Computed values

According to r²SCAN, MoTcP$_2$ in P$\bar{6}$m2, no. 187 has a cell volume (4 atoms) of 56.64 Å³.

At the PET-OMat-S (machine-learned potential) level, Al$_4$P$_3$As in Amm2, no. 38 shows a cell volume of 344.1 Å³ and a number of atoms in the cell of 16.

At the AM05 level, WMoRuNi in Pmm2, no. 25 shows a cell volume (Z = 1) of 54.73 Å³.

At the r²SCAN level, CsSnAs in Pmn21 shows a cell volume of 221.7 Å³ and a number of atoms in the cell of 6.

According to r2SCAN+rVV10, Ag$_2$ScCl$_7$ in P$\bar{1}$, no. 2 has a cell volume of 999.2 Å³ and a number of formula units Z of 4.

According to PBE, RbMnCl$_4$ in R$\bar{3}$, no. 148 has a cell volume (hexagonal axes) of 1612 Å³ and a number of atoms in the cell of 54.

According to PBEsol, HfTa$_2$MoW$_2$C$_6$ in Pm, no. 6 has a cell volume (Z = 1) of 129.2 Å³ and a volume per atom of 10.77 Å³.

According to r²SCAN, RhNi2Te6 in P-31m has a cell volume (Z = 1) of 217.6 Å³.

According to PBEsol, Ta$_4$C$_3$N in Pm$\bar{3}$m, no. 221 has a cell volume (8 atoms) of 86.56 Å³.

According to LDA, half-Heusler LuNiSb has a cell volume (Z = 4) of 227.6 Å³.

According to HSE06+D3(BJ), Pt$_3$STe$_5$ in R3, no. 146 has a cell volume (hexagonal axes, Z = 3) of 596.4 Å³ and a volume per atom of 22.09 Å³.

At the r²SCAN level, Cd$_3$Zn$_2$Se$_3$Te$_2$ in Cm, no. 8 shows a cell volume of 572.6 Å³, a number of formula units Z of 2 and a volume per atom of 28.63 Å³.

According to SevenNet-l3i5 (machine-learned potential), ZrTiPd$_2$Si$_2$ in P$\bar{4}$m2, no. 115 has a cell volume of 108.2 Å³ and a number of formula units Z of 1.

According to PBEsol, Cu$_4$InGa$_3$O$_8$ in P$\bar{3}$m1, no. 164 has a cell volume of 185.7 Å³ and a number of atoms in the cell of 16.

At the r2SCAN+rVV10 level, IrTe$_2$ in P$\bar{3}$m1, no. 164 shows a cell volume (3 atoms) of 73.05 Å³ and a volume per atom of 24.35 Å³.

According to r²SCAN, LaYScAlO$_6$ in P$\bar{1}$, no. 2 has a cell volume of 234.2 Å³ and a number of formula units Z of 2.

According to r²SCAN, ZnInNS in Pca21 has a cell volume of 278.6 Å³ and a number of formula units Z of 4.

According to r2SCAN+rVV10, Cs2PdAs2 in Cmcm has a cell volume of 662.8 Å³ and a number of formula units Z of 4.

According to PBEsol, KCO3 in R-3c has a cell volume (hexagonal axes, 30 atoms) of 525.8 Å³.

At the LDA level, SiGe$_5$Sb$_8$ in Pm, no. 6 shows a cell volume of 410.6 Å³ and a number of atoms in the cell of 14.

According to PBEsol, ferroelectric LiTaO3 in R3c has a cell volume (hexagonal axes, 30 atoms) of 313.3 Å³.

At the PBEsol level, Ta$_2$Be in I4/mcm, no. 140 shows a cell volume (12 atoms) of 173.4 Å³.

At the PBEsol level, In$_2$GaSbAs$_2$ in Imm2, no. 44 shows a cell volume of 338.7 Å³, a number of atoms in the cell of 12 and a volume per atom of 28.23 Å³.

According to optB86b-vdW, corundum-type Mg$_4$Ta$_2$O$_9$ in P$\bar{3}$c1, no. 165 has a cell volume (Z = 2) of 326.7 Å³.